r2SCAN+rVV10 gives C₉H₁₄N₂O₄Pt in P-1, triclinic an average Bader volume of N of 9.2 Å3, an average Bader volume of H of 5.7 Å3, an average Bader volume of Pt of 20.8 Å3, an average Bader volume of C of 6.9 Å3 and an average Bader volume of O of 16.1 Å3.
r2SCAN meta-GGA predicts that Ag₅Al in Cm, monoclinic has an average Bader volume of Ag of 17.9 Å3 and an average Bader volume of Al of 12.0 Å3.
r2SCAN meta-GGA predicts that ScMgAg₂ in Fm-3m, cubic has an average Bader volume of Sc of 11.9 Å3, an average Bader volume of Mg of 6.4 Å3 and an average Bader volume of Ag of 28.6 Å3.
r2SCAN meta-GGA predicts that Ni4GeSi in Pnma has an average Bader volume of Ni of 11.3 Å3, an average Bader volume of Ge of 13.5 Å3 and an average Bader volume of Si of 10.1 Å3.
r2SCAN meta-GGA predicts that La₂MoMnSi₂C in Cm, monoclinic has an average Bader volume of La of 22.0 Å3, an average Bader volume of Mo of 17.6 Å3, an average Bader volume of Mn of 13.8 Å3, an average Bader volume of Si of 23.8 Å3 and an average Bader volume of C of 15.1 Å3.
r2SCAN meta-GGA predicts that WFe6Al5 in Cmmm has an average Bader volume of W of 15.8 Å3, an average Bader volume of Fe of 16.7 Å3 and an average Bader volume of Al of 6.1 Å3.
r2SCAN+rVV10 predicts that FrP₅ in Pmc2₁, orthorhombic has an average Bader volume of Fr of 42.9 Å3 and an average Bader volume of P of 24.3 Å3.
r2SCAN meta-GGA predicts that EuCoOS in P6₃mc, hexagonal has an average Bader volume of Eu of 17.6 Å3, an average Bader volume of Co of 12.8 Å3, an average Bader volume of O of 14.4 Å3 and an average Bader volume of S of 24.0 Å3.
r2SCAN meta-GGA predicts that Ca₇Tl₃N₂ in Cmmm, orthorhombic has an average Bader volume of Ca of 15.2 Å3, an average Bader volume of Tl of 48.6 Å3 and an average Bader volume of N of 20.8 Å3.
r2SCAN+rVV10 gives NpBr₃·6H₂O in P2/c, monoclinic an average Bader volume of Np of 19.0 Å3, an average Bader volume of O of 17.7 Å3, an average Bader volume of H of 2.2 Å3 and an average Bader volume of Br of 40.3 Å3.
r2SCAN meta-GGA predicts that SrCu₄Zn₉ in I4/mcm, tetragonal has an average Bader volume of Sr of 18.9 Å3, an average Bader volume of Cu of 14.8 Å3 and an average Bader volume of Zn of 14.7 Å3.
r2SCAN+U gives SrMn(PO₄)₂ in C2/m, monoclinic an average Bader volume of Sr of 17.5 Å3, an average Bader volume of Mn of 6.5 Å3, an average Bader volume of P of 2.8 Å3 and an average Bader volume of O of 14.6 Å3.
r2SCAN+rVV10 gives CsTlCdBr4 in P21/m an average Bader volume of Cs of 39.9 Å3, an average Bader volume of Tl of 32.0 Å3, an average Bader volume of Cd of 19.6 Å3 and an average Bader volume of Br of 39.4 Å3.
r2SCAN meta-GGA predicts that Mn in C2/m, monoclinic has an average Bader volume of Mn of 14.7 Å3.
r2SCAN meta-GGA predicts that HfTaMoIr in F-43m, cubic has an average Bader volume of Hf of 12.4 Å3, an average Bader volume of Ta of 14.3 Å3, an average Bader volume of Mo of 17.8 Å3 and an average Bader volume of Ir of 22.7 Å3.
r2SCAN meta-GGA predicts that Y₄MgZn₂Al in R-3m, rhombohedral has an average Bader volume of Y of 18.9 Å3, an average Bader volume of Mg of 19.2 Å3, an average Bader volume of Zn of 32.1 Å3 and an average Bader volume of Al of 33.7 Å3.